Calculated properties

MnNbTi (Imma, no. 74) | r2SCAN meta-GGA | ⟨q$_{Bader}$⟩(Ti) 1.14 e | ⟨q$_{Bader}$⟩(Nb) -0.29 e | ⟨q$_{Bader}$⟩(Mn) -0.85 e
Ag$_6$In$_3$Zn (P2$_1$/m, no. 11) | r2SCAN meta-GGA | ⟨q$_{Bader}$⟩(Ag) -0.20 e | ⟨q$_{Bader}$⟩(Zn) 0.24 e | ⟨q$_{Bader}$⟩(In) 0.31 e
La6In5Sb (Immm) | r2SCAN meta-GGA | ⟨q$_{Bader}$⟩(La) 1.18 e | ⟨q$_{Bader}$⟩(In) -1.10 e | ⟨q$_{Bader}$⟩(Sb) -1.56 e
Ba3Ag2Sn3 (Cmcm) | r2SCAN meta-GGA | ⟨q$_{Bader}$⟩(Ba) 1.25 e | ⟨q$_{Bader}$⟩(Ag) -0.59 e | ⟨q$_{Bader}$⟩(Sn) -0.86 e
Na2Re3S6 (C2/c) | r2SCAN meta-GGA | ⟨q$_{Bader}$⟩(Na) 0.88 e | ⟨q$_{Bader}$⟩(Re) 0.99 e | ⟨q$_{Bader}$⟩(S) -0.79 e
Br$_5$PuTh (P2$_1$/m, no. 11) | r2SCAN+rVV10 | ⟨q$_{Bader}$⟩(Th) 1.99 e | ⟨q$_{Bader}$⟩(Pu) 1.48 e | ⟨q$_{Bader}$⟩(Br) -0.69 e
AgCeCl$_5$ (C2/c, no. 15) | r2SCAN+rVV10 | ⟨q$_{Bader}$⟩(Ag) 0.66 e | ⟨q$_{Bader}$⟩(Ce) 2.20 e | ⟨q$_{Bader}$⟩(Cl) -0.57 e
PRh$_3$Y (I4mm, no. 107) | r2SCAN meta-GGA | ⟨q$_{Bader}$⟩(Y) 1.82 e | ⟨q$_{Bader}$⟩(Rh) -0.56 e | ⟨q$_{Bader}$⟩(P) -0.15 e
BaMnPuSe$_4$ (P2$_1$/m, no. 11) | r2SCAN+rVV10 | ⟨q$_{Bader}$⟩(Ba) 1.46 e | ⟨q$_{Bader}$⟩(Mn) 1.01 e | ⟨q$_{Bader}$⟩(Pu) 1.75 e | ⟨q$_{Bader}$⟩(Se) -1.05 e
W3Ru3Ir2 (Pmmm) | r2SCAN meta-GGA | ⟨q$_{Bader}$⟩(W) 0.88 e | ⟨q$_{Bader}$⟩(Ru) -0.24 e | ⟨q$_{Bader}$⟩(Ir) -0.95 e
Al$_6$Ca$_3$Pt$_5$ (Pmmn, no. 59) | r2SCAN meta-GGA | ⟨q$_{Bader}$⟩(Ca) 1.39 e | ⟨q$_{Bader}$⟩(Pt) -2.93 e | ⟨q$_{Bader}$⟩(Al) 1.75 e
Mg$_2$Pd$_8$Ta (C2/m, no. 12) | r2SCAN meta-GGA | ⟨q$_{Bader}$⟩(Mg) 1.59 e | ⟨q$_{Bader}$⟩(Ta) 1.65 e | ⟨q$_{Bader}$⟩(Pd) -0.60 e
BrHINa (Cm, no. 8) | r2SCAN+rVV10 | ⟨q$_{Bader}$⟩(Na) 0.87 e | ⟨q$_{Bader}$⟩(H) 0.21 e | ⟨q$_{Bader}$⟩(I) -0.51 e | ⟨q$_{Bader}$⟩(Br) -0.57 e
C$_{16}$H$_{20}$MnN$_{10}$O$_4$S$_2$ (P$\bar{1}$, no. 2) | r2SCAN+rVV10 | ⟨q$_{Bader}$⟩(Mn) 1.58 e | ⟨q$_{Bader}$⟩(C) 0.53 e | ⟨q$_{Bader}$⟩(O) -1.27 e | ⟨q$_{Bader}$⟩(N) -1.16 e | ⟨q$_{Bader}$⟩(H) 0.32 e | ⟨q$_{Bader}$⟩(S) 0.13 e
Br$_5$Cs$_2$V (I4mm, no. 107) | r2SCAN+U+rVV10 | ⟨q$_{Bader}$⟩(Cs) 0.85 e | ⟨q$_{Bader}$⟩(V) 1.61 e | ⟨q$_{Bader}$⟩(Br) -0.66 e
YScMo2 (P4mm) | r2SCAN meta-GGA | ⟨q$_{Bader}$⟩(Y) 1.01 e | ⟨q$_{Bader}$⟩(Sc) 1.08 e | ⟨q$_{Bader}$⟩(Mo) -1.04 e
CoGaMnPt (F$\bar{4}$3m, no. 216) | r2SCAN meta-GGA | ⟨q$_{Bader}$⟩(Mn) 0.81 e | ⟨q$_{Bader}$⟩(Co) 0.01 e | ⟨q$_{Bader}$⟩(Pt) -1.37 e | ⟨q$_{Bader}$⟩(Ga) 0.55 e
(N2H6)Br2·2H2O (P21/c) | r2SCAN+rVV10 | ⟨q$_{Bader}$⟩(N) -0.84 e | ⟨q$_{Bader}$⟩(H) 0.56 e | ⟨q$_{Bader}$⟩(O) -1.24 e | ⟨q$_{Bader}$⟩(Br) -0.73 e
K$_2$S$_5$Ti$_2$ (C2/c, no. 15) | r2SCAN meta-GGA | ⟨q$_{Bader}$⟩(K) 0.83 e | ⟨q$_{Bader}$⟩(Ti) 1.84 e | ⟨q$_{Bader}$⟩(S) -1.07 e
monopotassium phosphate (I$\bar{4}$2d, no. 122) | r2SCAN meta-GGA | ⟨q$_{Bader}$⟩(K) 0.89 e | ⟨q$_{Bader}$⟩(H) 0.66 e | ⟨q$_{Bader}$⟩(P) 3.87 e | ⟨q$_{Bader}$⟩(O) -1.52 e
CsCrP$_2$O$_2$Se$_4$S (C2) | r2SCAN+rVV10 | ⟨q$_{Bader}$⟩(Cs) 0.86 e | ⟨q$_{Bader}$⟩(Cr) 1.28 e | ⟨q$_{Bader}$⟩(P) 1.37 e | ⟨q$_{Bader}$⟩(O) -1.47 e | ⟨q$_{Bader}$⟩(Se) -0.36 e | ⟨q$_{Bader}$⟩(S) -0.51 e
RbAmTe4 (P4/nbm) | r2SCAN+rVV10 | ⟨q$_{Bader}$⟩(Rb) 0.79 e | ⟨q$_{Bader}$⟩(Am) 1.44 e | ⟨q$_{Bader}$⟩(Te) -0.56 e
Fe$_2$PdSc$_8$ (C2/m, no. 12) | r2SCAN meta-GGA | ⟨q$_{Bader}$⟩(Sc) 1.13 e | ⟨q$_{Bader}$⟩(Fe) -3.07 e | ⟨q$_{Bader}$⟩(Pd) -2.92 e
Sb$_3$Sn$_3$Y$_{10}$ (P$\bar{6}$2m, no. 189) | r2SCAN meta-GGA | ⟨q$_{Bader}$⟩(Y) 1.32 e | ⟨q$_{Bader}$⟩(Sn) -2.28 e | ⟨q$_{Bader}$⟩(Sb) -2.12 e